Simulation summary

| Formula | Symmetry | Theory | Result |
|---|---|---|---|
| Ca2YTe3 | Immm, #71 | r2SCAN+rVV10 | conventional cell volume 366.2 Å³; number of formula units Z 2 |
| NaCl-type ScP | - | PBEsol | conventional cell volume (Z = 4) 144.5 Å³ |
| ZrMo3O8 | P3m1, #156 | r²SCAN | conventional cell volume 139.0 Å³; number of formula units Z 1 |
| GaBN2 | P3m1 | PBEsol | conventional cell volume (4 atoms) 34.21 Å³ |